DFT results

Within r2SCAN meta-GGA, V6PtNi in Pm-3 is found to have a unit cell volume (Z = 1) of 104.8 Å³.